[r²SCAN] Pd₄Ho₃Ge₄ (space group Immm, no. 71) (remark: 4f moments left out): net magnetic moment = 0.00 μB/formula unit
[r2SCAN+rVV10] Cu3Au-type Zn₃Mn (remark: not the ground state): magnetic moment per formula unit = 3.21 μB
[r²SCAN] Re₂B₃ (space group R-3m, no. 166): total magnetic moment per formula unit = 0.00 μB
[r2SCAN+D4] P₂Br₄Cl₂O (space group P-1, no. 2): magnetic moment per formula unit = 0.00 μB
[GGA-PBE] PtCo₇Fe₂ (space group P3m1, no. 156) (remark: another spin order may be lower): magnetic moment = 16.8 μB/formula unit
[r2SCAN+rVV10] RbHSe (space group P21/m): magnetic moment = 0.00 μB per formula unit
[r²SCAN] Cr₅Mg₂C₃ (space group R-3m, no. 166) (remark: the magnetic order is undecided): net moment per formula unit = 0.00 μB
[r²SCAN] GaTl₂NaF₆ (space group R-3m, no. 166): net moment per formula unit = 0.00 μB
[r2SCAN+rVV10] C₂₀H₁₆MnN₆O₁₀ (space group P-1, no. 2): net magnetic moment = 5.00 μB per formula unit
[r2SCAN+rVV10] Th₂O₃Se (space group P4/nmm, no. 129): magnetic moment = 0.00 μB per formula unit
[r²SCAN] Ba3Ta4O12 (space group Im-3m): net moment per formula unit = 0.00 μB
[r²SCAN] FeRbCs₂F₅ (space group P4/mbm, no. 127) (remark: another spin order may be lower): magnetic moment = 4.00 μB/formula unit
[r2SCAN+rVV10] PbC₂O₄ (lead(II) oxalate) (space group P4₂/mnm, no. 136): magnetic moment = 0.00 μB per formula unit
[PBE+U] Ni₂P₃O₁₀ (space group P2₁/m, no. 11): magnetic moment = 0.00 μB/formula unit
[r²SCAN] Cu3Au-type SnPd₃: magnetic moment per formula unit = 0.00 μB
[r2SCAN+rVV10] SnNaSbTe₃ (space group Imm2, no. 44): magnetic moment = 0.00 μB/formula unit
[PBE0] cubic perovskite HgRbF₃: total spin moment per formula unit = 0.00 μB
[r²SCAN] SnRu₂Cr (space group Fm-3m, no. 225) (remark: not the ground state): magnetic moment = 2.09 μB/formula unit
[r²SCAN] Lu₂Pb₄O₇ (space group Iba2, no. 45): net magnetic moment = 0.00 μB per formula unit
[r²SCAN] ZnLiNaS₂ (space group I-4m2, no. 119): magnetic moment = 0.00 μB/formula unit
[HSE] TiZrNi₂O₆ (space group R3, no. 146) (remark: another spin order may be lower): magnetic moment = 4.0 μB per formula unit
[r²SCAN] AlFe₂B₂ (space group P4/mbm, no. 127): magnetic moment = 2.99 μB/formula unit
[HSE] Al₂CaF₈ (space group C222, no. 21): magnetic moment = 0.00 μB per formula unit
[r2SCAN+rVV10] Nb₂Sr₅O₁₀ (space group P2₁, no. 4): magnetic moment = 0.00 μB/formula unit
[rev-vdW-DF2] AlCuNiCo (space group P4mm, no. 99) (remark: another spin order may be lower): total magnetic moment = 1.60 μB per formula unit
[r²SCAN] Ga₃Al₃Mn₂ (space group C222, no. 21) (remark: another spin order may be lower): net moment = 4.40 μB/formula unit
[GGA-PBE] Ni₄Sc₃Sb₄ (space group I-42m, no. 121): total spin moment per formula unit = 0.00 μB
[DFT-LDA] Ni₄MnSi₄Ge₂ (space group C2, no. 5) (remark: another spin order may be lower): magnetic moment = 3.68 μB per formula unit
[r2SCAN+rVV10] NbOF3 (space group I-4): net moment per formula unit = 0.00 μB
[r²SCAN] ZrIn₂BaSe₆ (space group C2, no. 5): total magnetic moment = 0.00 μB/formula unit
[PBEsol+SOC] LaUAs2 (space group P4/mmm) (remark: another spin order may be lower): total magnetic moment per formula unit = 2.01 μB
[r2SCAN+rVV10] PuLaCs₂S₄ (space group P2/m, no. 10): net moment per formula unit = 5.00 μB